Calculated properties

When NbGa [Cmcm, no. 63] is calculated with MACE-MPA-0 (machine-learned potential), the unit-cell volume is 130.8 Å³ and the number of formula units Z is 4.

When Cs2CeP2S7 [C2] is calculated with r2SCAN+rVV10, the volume of the conventional unit cell (48 atoms) is 1416 Å³.

When fluorite-type CoSi2 is calculated with DFT (LDA), the cell volume V (Z = 4) is 146.7 Å³.

We ran r2SCAN-L on Be2STe [Pmc2_1, no. 26] and found that its cell volume is 145.8 Å³, its number of formula units Z is 2 and its volume per atom is 18.22 Å³.

We ran MACE-MPA-0 (machine-learned potential) on LaNi4In [F-43m, no. 216] and found that its cell volume V (24 atoms) is 374.4 Å³.

When Mg2Pd3Zn3 [Pmmm, no. 47] is calculated with DFT (r2SCAN), the cell volume (8 atoms) is 119.1 Å³.

We ran DFT (r2SCAN) on FeCo5 [Cmmm] and found that its volume of the unit cell (Z = 2) is 131.9 Å³.

We ran DFT (PBE) on BaUHg6 [P-6m2] and found that its unit-cell volume is 220.8 Å³ and its number of atoms in the cell is 8.

When Bi2Te2Se [R-3m, no. 166] is calculated with PBE+D3(BJ), the volume of the conventional unit cell (hexagonal axes) is 473.2 Å³, the number of formula units Z is 3 and the volume per atom is 31.55 Å³.

We ran DFT (PBEsol) on BaYCuCoO5 [P4mm, no. 99] and found that its cell volume (Z = 1) is 107.7 Å³ and its volume per atom is 11.97 Å³.

When TiAuGa2 [P4/mmm, no. 123] is calculated with DFT (PBEsol), the cell volume (4 atoms) is 62.89 Å³ and the volume per atom is 15.72 Å³.

When Sr2YHfO6 [P21/c] is calculated with DFT (r2SCAN), the unit cell volume is 293.4 Å³ and the number of atoms in the cell is 20.

When Ca2AlBiO6 [P2_1/c, no. 14] is calculated with r2SCAN+D3(BJ)-ATM, the volume of the conventional unit cell is 232.8 Å³ and the number of formula units Z is 2.

When ordered Ge0.5Si0.5O2 [Cmmm, no. 65] is calculated with PET-OMAD-S+D3(BJ) (machine-learned potential), the cell volume V (12 atoms) is 102.1 Å³.

When MgZnSe2 [P3m1, no. 156] is calculated with DFT (PBE), the unit cell volume is 101.2 Å³ and the number of formula units Z is 1.

When AgAuBr4 [C2/c, no. 15] is calculated with r2SCAN+rVV10, the volume of the unit cell (Z = 4) is 660.2 Å³ and the volume per atom is 27.51 Å³.